1. monoclinic Ca2CuGa3 in #8: DFT-r2SCAN resistivity times mean free path along worst axis 23.8 ×10⁻¹⁶ Ω m²
2. rhodium(001) bonded to calcium tungstate (001): r2SCAN+rVV10 (remark: this method failed a lab check: a work of adhesion's change between two substrates) work of separation 1.01 J/m², work of adhesion (at most twice the metal's surface energy) 1.01 J/m², contact angle 132 degrees
3. amorphous Zr32.3La2.8O57.1N7.8: r2SCAN+rVV10 (remark: a learned potential made the glass) density 5.64 g/cm³
4. hexagonal boron nitride (0001) on rhombohedral germanium telluride (11-20): r2SCAN+rVV10 work of separation 0.290 J/m², shortest distance across 3.57 Å, interface dipole -0.250 eV